First-principles data

At the GGA-PBE level, TiCrBi (space group P6̄2m, hexagonal) (remark: doubtful) shows a unit cell volume of 176.8 Å³, a number of atoms in the cell of 9 and a volume per atom of 19.64 Å³.